compound & space group & functional & remark & result \\
\hline
Rb2Zr(IO3)6 & R-3, no. 148 & r2SCAN & - & molar heat capacity at constant volume at 50 K 157 J/(mol K); molar heat capacity at constant volume at 100 K 294 J/(mol K); molar heat capacity at constant volume at 200 K 448 J/(mol K); molar heat capacity at constant volume at 298 K 529 J/(mol K); molar heat capacity at constant volume at 600 K 624 J/(mol K); molar heat capacity at constant volume at 1000 K 653 J/(mol K) \\
Ti2TaMoPt4Al8 & Fmm2, no. 42 & PBEsol+DMFT & - & linear specific heat coefficient γ 28.53 mJ/(mol K²) \\
SrCaAu & I4mm, no. 107 & r2SCAN & - & energy above the hull (EAH) 67 meV/atom; cohesive energy per atom 2.99 eV atom⁻¹; total DOS at the Fermi energy 0.73 per eV per atom; unenhanced Sommerfeld coefficient γ 5.19 mJ/(mol K²); ρ 5.53 g/cm3; formation energy with SOC -0.561 eV atom⁻¹ \\
Cu2Fe3PdO8 & R-3m & r²SCAN+U & - & energy above the hull (EAH) 101 meV/atom; total DOS at the Fermi energy 0.32 per eV per atom; unenhanced Sommerfeld coefficient γ 10.5 mJ/(mol K²); ρ 5.75 g/cm3 \\
BaBi2Al4O12 & I4/m, no. 87 & r2SCAN & - & 50 K vibrational entropy 23 J/(mol K); 100 K vibrational entropy 72 J/(mol K); 200 K vibrational entropy 196 J/(mol K); 298 K vibrational entropy 314 J/(mol K); 600 K vibrational entropy 589 J/(mol K); 1000 K vibrational entropy 817 J/(mol K) \\
melt-quenched amorphous As28Sb6Te52Se14 & - & r²SCAN+rVV10 & a learned potential made the glass & phonon entropy at 300 K 5.70 k_B per atom; energy of zero-point motion 20.4 meV/atom \\
MgTaNbO6 & P21212, no. 18 & r2SCAN & - & 50 K vibrational entropy 7.2 J/(mol K); 100 K vibrational entropy 31.5 J/(mol K); 200 K vibrational entropy 96.3 J/(mol K); 298 K vibrational entropy 154.8 J/(mol K); 600 K vibrational entropy 286.2 J/(mol K); 1000 K vibrational entropy 394.2 J/(mol K) \\
Ca2HfVO6 & P21/c, no. 14 & r²SCAN+U & - & 50 K vibrational entropy 9 J/(mol K); 100 K vibrational entropy 44 J/(mol K); 200 K vibrational entropy 126 J/(mol K); 298 K vibrational entropy 198 J/(mol K); 600 K vibrational entropy 350 J/(mol K); 1000 K vibrational entropy 473 J/(mol K) \\
V14MoIr & P4/mmm & r2SCAN & - & energy above the hull (EAH) 11 meV/atom; cohesive energy per atom 5.06 eV atom⁻¹; total DOS at the Fermi energy 1.26 per eV per atom; unenhanced Sommerfeld coefficient γ 47.5 mJ/(mol K²); ρ 7.77 g/cm3; formation energy with SOC -0.173 eV atom⁻¹ \\
Sr2Rh3Ir2B4 & Fmmm, no. 69 & r2SCAN & - & energy above the hull (EAH) 0.0 meV/atom; cohesive energy per atom 6.02 eV atom⁻¹; total DOS at the Fermi energy 0.34 per eV per atom; unenhanced Sommerfeld coefficient γ 8.9 mJ/(mol K²); ρ 9.59 g/cm3; formation energy with SOC -0.654 eV atom⁻¹ \\
AuSn4 crystal & - & r2SCAN & - & ΔV/V on formation from the elements -0.19 %; formation energy (E_form) -34.60 kJ/mol; energy with respect to the most stable combination of other phases 15.00 kJ/mol \\
Pd8SnSi2 & C2/m, no. 12 & r2SCAN & - & energy above the hull (EAH) 39 meV/atom; cohesive energy per atom 4.70 eV atom⁻¹; total DOS at the Fermi energy 0.35 per eV per atom; unenhanced Sommerfeld coefficient γ 9.0 mJ/(mol K²); ρ 10.18 g/cm3; formation energy with SOC -0.566 eV atom⁻¹ \\